formula & space group & method & r2SCAN E$_g$ w/ SOC [eV] \\
\hline
ScLa$_2$K$_3$Se$_6$ & C2/m, monoclinic & r2SCAN + SOC & 2.17 \\